Computed values

[r²SCAN+rVV10] Ca2CoSi (Fmm2): monolayer thickness excluding van der Waals radii = 3.69 Å, centre-to-centre layer separation in the crystal = 7.61 Å, minimum interatomic separation between neighbouring layers = 4.17 Å
[r²SCAN+rVV10] C4H9CuNO3 (P2_1/c): monolayer thickness excluding van der Waals radii = 8.55 Å, centre-to-centre layer separation in the crystal = 8.17 Å, minimum interatomic separation between neighbouring layers = 2.37 Å
[r²SCAN+rVV10] Ag2HfTe3 (P2_1/m): monolayer thickness excluding van der Waals radii = 3.86 Å, relaxation strain of the exfoliated layer = 0.0 %, centre-to-centre layer separation in the crystal = 6.83 Å, minimum interatomic separation between neighbouring layers = 3.87 Å
[r²SCAN+rVV10] BiGeTe3 (P2_1/m): monolayer thickness excluding van der Waals radii = 7.58 Å, centre-to-centre layer separation in the crystal = 10.53 Å, minimum interatomic separation between neighbouring layers = 3.62 Å